Computed values

HSE06 hybrid DFT gives PS2 [No. 5] a calculated band gap energy Eg of the free-standing monolayer of 3.24 eV.
HSE06 hybrid DFT predicts that the indium tin telluride InSnTe [No. 166] has a calculated band gap energy Eg of the free-standing monolayer of 0.86 eV.